Within DFT (r2SCAN), Zr3VSe6 (R-3, rhombohedral) is found to have a minimum V–Se interatomic distance of 2.62 Å and a minimum Zr–Se interatomic distance of 2.70 Å.

La4IrPd (P2_1/m, monoclinic) was studied in DFT (r2SCAN), where its minimum La–Ir interatomic distance equals 2.78 Å and its minimum La–Pd interatomic distance equals 2.91 Å.

Fe(NO3)3·5H2O (P-1, triclinic) was studied in r2SCAN+U+rVV10, where its minimum H–O interatomic distance equals 0.97 Å, its minimum N–O interatomic distance equals 1.22 Å and its minimum Fe–O interatomic distance equals 1.99 Å.

CaFeSn3 (I4mm, tetragonal) was studied in DFT (r2SCAN), where its minimum Fe–Sn interatomic distance equals 2.48 Å and its minimum Ca–Sn interatomic distance equals 3.43 Å.

C7H14INaO6 (C2221) was studied in r2SCAN+rVV10, where its minimum H–O interatomic distance equals 0.97 Å, its minimum H–C interatomic distance equals 1.09 Å, its minimum C–O interatomic distance equals 1.41 Å, its minimum Na–O interatomic distance equals 2.30 Å and its minimum H–I interatomic distance equals 2.44 Å.

Within r2SCAN+U, NaMo2(PO4)3 (C2) is found to have a minimum P–O interatomic distance of 1.51 Å, a minimum Mo–O interatomic distance of 1.97 Å and a minimum Na–O interatomic distance of 2.40 Å.

Within DFT (r2SCAN), Ag3Sc3AlS8 (R-3m, rhombohedral) is found to have a minimum Al–S interatomic distance of 2.45 Å, a minimum Sc–S interatomic distance of 2.55 Å and a minimum Ag–S interatomic distance of 2.71 Å.

Within DFT (r2SCAN), V3NiC (P21/m) is found to have a minimum V–C interatomic distance of 1.99 Å and a minimum V–Ni interatomic distance of 2.44 Å.

BaSc2Pt9 (R-3m, rhombohedral) was studied in DFT (r2SCAN), where its distance between nearest platinum atoms equals 2.59 Å, its minimum Sc–Pt interatomic distance equals 3.04 Å and its minimum Ba–Pt interatomic distance equals 3.12 Å.

CeCuTeS (P2_1/c, monoclinic) was studied in DFT (r2SCAN), where its minimum Cu–S interatomic distance equals 2.29 Å, its minimum Cu–Te interatomic distance equals 2.63 Å and its minimum Ce–S interatomic distance equals 2.85 Å.

V5Mo7 (C2/m, monoclinic) was studied in DFT (r2SCAN), where its distance between nearest vanadium atoms equals 2.62 Å and its minimum V–Mo interatomic distance equals 2.64 Å.

Within DFT (r2SCAN), Y2TiSi2 (P4/mbm, tetragonal) is found to have a distance between nearest silicon atoms of 2.42 Å, a minimum Ti–Si interatomic distance of 2.82 Å and a minimum Y–Si interatomic distance of 2.91 Å.

Within r2SCAN+U, NiPdGaF6 (C2/c) is found to have a minimum Ga–F interatomic distance of 1.87 Å, a minimum Ni–F interatomic distance of 1.99 Å and a minimum Pd–F interatomic distance of 2.27 Å.

Y8Ge3Te4Se (R-3m, rhombohedral) was studied in r2SCAN+rVV10, where its minimum Y–Ge interatomic distance equals 2.86 Å, its minimum Y–Se interatomic distance equals 2.94 Å and its minimum Y–Te interatomic distance equals 3.08 Å.

Within r2SCAN+rVV10, Dy2CBrCl (P3m1, trigonal) is found to have a minimum Dy–C interatomic distance of 2.52 Å, a minimum Dy–Cl interatomic distance of 2.75 Å and a minimum Dy–Br interatomic distance of 2.88 Å.

Cs2TlSb2Cl9 (P-3m1, trigonal) was studied in r2SCAN+rVV10, where its minimum Sb–Cl interatomic distance equals 2.51 Å, its minimum Cs–Cl interatomic distance equals 3.69 Å and its minimum Tl–Cl interatomic distance equals 3.69 Å.

Within r2SCAN+U, Na2NiInO4 (P2/m, monoclinic) is found to have a minimum Ni–O interatomic distance of 1.93 Å, a minimum In–O interatomic distance of 2.13 Å and a minimum Na–O interatomic distance of 2.30 Å.

Within DFT (r2SCAN), SrZn2As2 (P-3m1, trigonal) is found to have a minimum Zn–As interatomic distance of 2.54 Å and a minimum Sr–As interatomic distance of 3.14 Å.

Within r2SCAN+rVV10, LiBa4Pa3S12 (Im-3m) is found to have a minimum Pa–S interatomic distance of 2.55 Å, a minimum Li–S interatomic distance of 2.62 Å and a minimum Ba–S interatomic distance of 3.66 Å.

Within DFT (r2SCAN), CoPt4 (I4/m, tetragonal) is found to have a distance between nearest platinum atoms of 2.72 Å and a minimum Co–Pt interatomic distance of 2.73 Å.

YZrAu4Zn2 (P4/mmm, tetragonal) was studied in DFT (r2SCAN), where its minimum Au–Zn interatomic distance equals 2.83 Å, its minimum Zr–Au interatomic distance equals 2.83 Å and its minimum Y–Au interatomic distance equals 2.95 Å.

LaRhIrSnP (P4/nmm, tetragonal) was studied in DFT (r2SCAN), where its minimum Rh–P interatomic distance equals 2.39 Å, its minimum Ir–Sn interatomic distance equals 2.63 Å and its minimum La–P interatomic distance equals 3.17 Å.

Within DFT (r2SCAN), Pt6Sn2B (C2/m, monoclinic) is found to have a minimum Pt–B interatomic distance of 2.08 Å and a minimum Pt–Sn interatomic distance of 2.75 Å.

ScHf2N2 (Immm) was studied in DFT (r2SCAN), where its minimum Hf–N interatomic distance equals 2.21 Å and its minimum Sc–N interatomic distance equals 2.30 Å.

niobium diselenide (NbSe2) (R-3m, rhombohedral) was studied in r2SCAN+rVV10, where its minimum Nb–Se interatomic distance equals 2.60 Å.

Rb3NaSc2Cl9 (P-3m1, trigonal) was studied in r2SCAN+rVV10, where its minimum Sc–Cl interatomic distance equals 2.48 Å, its minimum Na–Cl interatomic distance equals 2.66 Å and its minimum Rb–Cl interatomic distance equals 3.57 Å.

Within r2SCAN+rVV10, Sr4Ag3Bi8 (P-4m2) is found to have a minimum Ag–Bi interatomic distance of 2.82 Å, a distance between nearest bismuth atoms of 3.32 Å, a minimum Sr–Ag interatomic distance of 3.32 Å and a minimum Sr–Bi interatomic distance of 3.41 Å.

Ca2LaPd2 (P2_1/m, monoclinic) was studied in DFT (r2SCAN), where its distance between nearest palladium atoms equals 2.87 Å, its minimum La–Pd interatomic distance equals 2.94 Å and its minimum Ca–Pd interatomic distance equals 3.00 Å.

CaZn3Sn4O12 (Im-3, cubic) was studied in DFT (r2SCAN), where its minimum Zn–O interatomic distance equals 2.03 Å, its minimum Sn–O interatomic distance equals 2.06 Å and its minimum Ca–O interatomic distance equals 2.72 Å.

LaNi12 (I4/mmm) was studied in DFT (r2SCAN), where its distance between nearest nickel atoms equals 2.33 Å and its minimum La–Ni interatomic distance equals 2.95 Å.

gamma-tungsten trioxide was studied in DFT (r2SCAN), where its minimum W–O interatomic distance equals 1.76 Å.

BaInSn (P3m1, trigonal) was studied in DFT (r2SCAN), where its minimum In–Sn interatomic distance equals 2.88 Å and its minimum Ba–In interatomic distance equals 3.60 Å.